Computed values

compound & space group & system & functional & result \\
\hline
film of cubic NbO (100) on rhombohedral TlSbTe$_2$ (10-11) & - & - & r2SCAN+rVV10 & minimum distance across the interface d$_{min}$ 2.84 angstrom; interfacial dipole shift -1.53 eV \\
Al$_5$As$_5$InSb & P3m1 & at a pressure of 2 GPa & hybrid DFT (HSE06) & relative volume change -2.721 % \\